First-principles data

Within r2SCAN, Ca2Au3Zn2 (C2/m) is found to have a shear modulus of 20.5 GPa, a Young's modulus (Y) of 56.1 GPa, a transverse contraction ratio of 0.37, a mass density of 9.26 g/cm3, an inverse volume compressibility of 70.1 GPa and a Ranganathan–Ostoja-Starzewski anisotropy index of 0.95. cubic Al4Rh3Cu (Im-3m, No. 229) was studied in r2SCAN, where its E_form equals -0.91 eV per atom. Within r2SCAN, orthorhombic IrFeV6 (Amm2, No. 38) is found to have a saturation magnetisation μ_0M_s of 0.077 T and a spin polarization P at the Fermi energy of 23 %. trigonal AlGa3PAs3 (P3m1, No. 156) was studied in SCAN+rVV10, where its theoretical lowest direct band-gap energy E_dir equals 1.152 eV.